{"formula": "C14H12O2", "sg": "P-1", "xc": "r²SCAN+rVV10", "theoretical energy gap [eV]": 2.6}